K2H6SiO6 (R-3) by DFT-PBEsol → cell volume (hexagonal axes) 406.9 Å³, number of atoms in the cell 45, volume per atom 9.042 Å³
Ta4BTe4 (Pbam) by rev-vdW-DF2 → unit cell volume 886.0 Å³, number of formula units Z 4
pyrite-type zinc peroxide by DFT-r2SCAN → volume of the conventional unit cell 116.4 Å³, number of atoms in the cell 12
gadolinium cesium sodium sulfide (Gd3CsNa2S6) (C2/m) by DFT-PBEsol → conventional cell volume (Z = 2) 611.9 Å³
B1 indium(III) antimonide by DFT-r2SCAN → cell volume 226.0 Å³, number of formula units Z 4
intermetallic CaNiZnAl2 (I4mm) by DFT-r2SCAN → unit cell volume (10 atoms) 178.9 Å³
ruthenium zirconium vanadium nitride (RuZrVN2) (R3m) by DFT-PBEsol → unit cell volume (hexagonal axes) 170.1 Å³, number of formula units Z 3
ordered Sn0.5Si0.5O2 (C2) by DFT-PBE → cell volume 451.4 Å³, number of atoms in the cell 24, volume per atom 18.81 Å³
NiAs-type aluminum arsenide by DFT-HSE06 → unit-cell volume (4 atoms) 71.85 Å³
Cd2HgZnSe3S (Pmm2) by PET-MAD-S 1.6 (machine-learned potential) → unit cell volume 211.3 Å³, number of formula units Z 1
AlB2-type VB2 (P6/mmm) by PET-OMAD-S (machine-learned potential) → conventional cell volume 22.99 Å³, number of formula units Z 1
PbH2CdO2Cl2 (P3m1) by TPSS → unit cell volume 136.1 Å³, number of formula units Z 1